Calculated properties

## monoclinic Sr2ZnBiP (P21/m), Zn-site Li
DFT-HSE06 results
(0/-) defect level above the top of the valence band: 0.00 eV
(0/-) defect level below the bottom of the conduction band: 0.84 eV

## Tl3Cu3Ta2S8 (C2), Eu on Cu's site, site 4c at 0.13 0.25 0.68
DFT-HSE06 results
(+/0) defect level above the top of the valence band: 2.45 eV
(+/0) defect level below the bottom of the conduction band: 0.17 eV

## cubic ordered ZnSe0.875S0.125 (F-43m), Zn-site Al, on the 16e position, fractional coordinates 0.13, 0.13, 0.13
DFT-HSE06 results
(+/0) defect level above the top of the valence band: 2.44 eV
(+/0) defect level below the bottom of the conduction band: 0.02 eV

## diamond (C), P–N complex (P_{C}–N_{C})
DFT-r2SCAN results
(2+/+) defect level above the top of the valence band: 1.44 eV
(+/0) defect level above the top of the valence band: 2.56 eV

## cubic MgIn2S4 (Fd-3m), Mg-site Co
DFT-HSE06 results
(0/-) defect level above the top of the valence band: 2.73 eV
(0/-) defect level below the bottom of the conduction band: 0.02 eV

## monoclinic ICl3 (P21/c), Cl-site S, on the 4e position, fractional coordinates 0.29, 0.08, 0.32
r2SCAN+rVV10 with HSE06 band edges results
(0/-) defect level above the top of the valence band: 1.65 eV
(0/-) defect level below the bottom of the conduction band: 1.24 eV

## bixbyite In2O3, H–Zn complex (H_{i}–Zn_{In})
DFT-HSE06 results
(+/0) defect level above the top of the valence band: 0.42 eV
(+/0) defect level below the bottom of the conduction band: 2.18 eV

## β-Ga2O3, Li–Li complex (Li_{i}–Li_{Ga})
DFT-HSE06 results
(+/0) defect level above the top of the valence band: 0.99 eV
(+/0) defect level below the bottom of the conduction band: 3.20 eV
(0/-) defect level above the top of the valence band: 1.01 eV
(0/-) defect level below the bottom of the conduction band: 3.17 eV

## 1T-HfS2 (P-3m1), S monovacancy
r2SCAN+rVV10 with HSE06 band edges results
remark: further charges may be stable
(2+/+) defect level above the top of the valence band: 1.76 eV
(2+/+) defect level below the bottom of the conduction band: 0.09 eV
(+/0) defect level above the top of the valence band: 1.83 eV
(+/0) defect level below the bottom of the conduction band: 0.02 eV

## ZnO, Na–Ag complex (Na_{Zn}–Ag_{Zn})
PBE0 results
(0/-) defect level above the top of the valence band: 1.01 eV
(-/2-) defect level above the top of the valence band: 2.20 eV

## alpha-NaFeO2-type SrHfN2 (R-3m), O on N's site
DFT-HSE06 results
(+/0) defect level above the top of the valence band: 1.19 eV
(+/0) defect level below the bottom of the conduction band: 0.00 eV

## monoclinic Ca4SiN4 (P21/c), N monovacancy, on the 4e position, fractional coordinates 0.4, 0.53, 0.6
r2SCAN with HSE06 band edges results
remark: further charges may be stable
(3+/2+) defect level above the top of the valence band: 0.35 eV
(3+/2+) defect level below the bottom of the conduction band: 2.11 eV
(2+/+) defect level above the top of the valence band: 1.18 eV
(2+/+) defect level below the bottom of the conduction band: 1.28 eV

## MgF2 (Pbcn), interstitial H
DFT-HSE06 results
(+/-) defect level above the top of the valence band: 7.12 eV
(+/-) defect level below the bottom of the conduction band: 2.54 eV

## ε-Bi2O3 (Pccn), F on O's site, site 4c at 0.25 0.25 0.49
DFT-HSE06 results
remark: further charges may be stable
(+/-) defect level above the top of the valence band: 3.18 eV
(+/-) defect level below the bottom of the conduction band: 0.09 eV

## trigonal SrMg2Bi2 (P-3m1), Bi-site O
r2SCAN+rVV10 with HSE06 band edges results
(+/0) defect level above the top of the valence band: 0.62 eV
(+/0) defect level below the bottom of the conduction band: 0.50 eV
(0/-) defect level above the top of the valence band: 1.03 eV
(0/-) defect level below the bottom of the conduction band: 0.09 eV

## orthorhombic BaGa2Se4 (Cccm), Ga on the Se site, Wyckoff site 8k, x = 0.25, y = 0.25, z = 0.16
r2SCAN+rVV10 with HSE06 band edges results
remark: further charges may be stable
(0/-) defect level above the top of the valence band: 2.08 eV
(0/-) defect level below the bottom of the conduction band: 0.73 eV

## rhombohedral Y4Ti3GeO14 (R-3m), O-site F, 18h site at (0.14, 0.86, 0.69)
r2SCAN with HSE06 band edges results
remark: further charges may be stable
(+/0) defect level above the top of the valence band: 3.77 eV
(+/0) defect level below the bottom of the conduction band: 0.72 eV

## monoclinic LaGaTe2 (P21/m), Ga monovacancy
r2SCAN+rVV10 with HSE06 band edges results
(0/-) defect level above the top of the valence band: 0.01 eV
(0/-) defect level below the bottom of the conduction band: 1.52 eV

## orthorhombic HgZn2S3 (Fdd2), Zn monovacancy, Wyck. 8a, frac. coords. 0 0 0.5
r2SCAN with HSE06 band edges results
remark: further charges may be stable
(4+/2+) defect level above the top of the valence band: 0.02 eV
(4+/2+) defect level below the bottom of the conduction band: 2.09 eV
(2+/0) defect level above the top of the valence band: 0.49 eV
(2+/0) defect level below the bottom of the conduction band: 1.61 eV
(0/2-) defect level above the top of the valence band: 0.73 eV
(0/2-) defect level below the bottom of the conduction band: 1.37 eV

## cubic RhSbSe (P213), Se-site F
r2SCAN with HSE06 band edges results
remark: further charges may be stable
(+/0) defect level above the top of the valence band: 1.14 eV
(+/0) defect level below the bottom of the conduction band: 0.05 eV

## orthorhombic Cs2O2 (Immm), O monovacancy
DD-RSH-CAM results
(0/-) defect level above the top of the valence band: 4.72 eV
(0/-) defect level below the bottom of the conduction band: 0.59 eV

## rhombohedral NaBa3TaO6 (R-3c), Na on the Ba site
r2SCAN with HSE06 band edges results
(0/-) defect level above the top of the valence band: 1.05 eV
(0/-) defect level below the bottom of the conduction band: 3.87 eV

## NaSmSe2 (R-3m), Sm vacancy
r2SCAN+rVV10 with HSE06 band edges results
remark: further charges may be stable; 4f levels left out
(3+/+) defect level above the top of the valence band: 0.32 eV
(3+/+) defect level below the bottom of the conduction band: 2.22 eV
(+/2-) defect level above the top of the valence band: 0.87 eV
(+/2-) defect level below the bottom of the conduction band: 1.67 eV
(2-/3-) defect level above the top of the valence band: 1.14 eV
(2-/3-) defect level below the bottom of the conduction band: 1.40 eV

## Zn2AlO2N (Cmc21), Si on Al's site
DFT-HSE06 results
(+/0) defect level above the top of the valence band: 3.26 eV
(+/0) defect level below the bottom of the conduction band: 0.05 eV

## orthorhombic RbCdCl3 (Pnma), Cl interstitial
DD-RSH-CAM results
(+/0) defect level above the top of the valence band: 3.11 eV
(+/0) defect level below the bottom of the conduction band: 3.95 eV
(0/-) defect level above the top of the valence band: 3.13 eV
(0/-) defect level below the bottom of the conduction band: 3.92 eV

## CuPt-ordered InGaP2 (R3m), C on P's site, site 3a at 0 0 0.62
r2SCAN with HSE06 band edges results
(0/-) defect level above the top of the valence band: 0.04 eV
(0/-) defect level below the bottom of the conduction band: 1.45 eV

## triclinic BaSb2F12 (P-1), Sb-site Si
DD-RSH-CAM results
remark: further charges may be stable
(0/-) defect level above the top of the valence band: 5.47 eV
(0/-) defect level below the bottom of the conduction band: 6.22 eV

## α-Al2O3, Ti–Ge complex (Ti_{Al}–Ge_{Al})
DFT-r2SCAN results
remark: some electrons of Ge_Al–Ti_Al(-3) may be the host's own
(2-/3-) defect level above the top of the valence band: 6.96 eV
(3-/4-) defect level above the top of the valence band: 7.12 eV

## AlN, Hf–Ga complex (Hf_{Al}–Ga_{Al})
DFT-r2SCAN results
(+/0) defect level above the top of the valence band: 4.34 eV
(0/-) defect level above the top of the valence band: 4.49 eV

## monoclinic Sr2Zn2As3 (C2/m), interstitial H atom
DD-RSH-CAM results
(+/-) defect level above the top of the valence band: 0.29 eV
(+/-) defect level below the bottom of the conduction band: 0.39 eV

## Ca2P2S6 (P21/c), P vacancy
r2SCAN with HSE06 band edges results
(+/-) defect level above the top of the valence band: 2.30 eV
(+/-) defect level below the bottom of the conduction band: 1.93 eV
(-/2-) defect level above the top of the valence band: 2.95 eV
(-/2-) defect level below the bottom of the conduction band: 1.27 eV
(2-/3-) defect level above the top of the valence band: 3.12 eV
(2-/3-) defect level below the bottom of the conduction band: 1.10 eV

## chalcopyrite CuGaS2, interstitial H atom
DFT-HSE06 results
(+/-) defect level above the top of the valence band: 1.31 eV
(+/-) defect level below the bottom of the conduction band: 0.83 eV